Calculated properties

PBEsol+DMFT run on SrCo2Ge2 (I4/mmm) finished: Sommerfeld coefficient γ = 6.280 mJ/(mol K²)
PBEsol+DMFT run on VMnFeGa (F-43m), +1.2% uniaxial strain along [111] finished: Sommerfeld coefficient γ = 17.916 mJ/(mol K²)
PBEsol+DMFT run on Y2FeC2 (C2/m), +3% (001) biaxial strain finished: Sommerfeld coefficient γ = 22.905 mJ/(mol K²)
PBEsol+DMFT run on TiTa (P4/nmm) finished: Sommerfeld coefficient γ = 10.466 mJ/(mol K²)